Computed values

Calculations on the Zr3Zn3N(111) surface (Fd-3m, cubic) (top layer Zn3N, then Zn and, on the other side, top layer Zn, then 3 Zr) with DFT (r2SCAN) yield a mean surface energy of 1.88 J/m² and a mean tensile surface stress averaged over directions of 0.2 N/m.

With DFT (r2SCAN), we obtain for CoIr2 (P-6m2, hexagonal) a shear modulus of 153 GPa and a Young's modulus of 394 GPa.